Ca₂Sc₂Si₂O (space group #139) by r2SCAN meta-GGA → rigidity modulus 55.0 GPa, Young's modulus E 133 GPa, Poisson's coefficient ν 0.20, volumetric mass density 2.81 g/cm3, bulk modulus B 73.2 GPa, A^U 0.31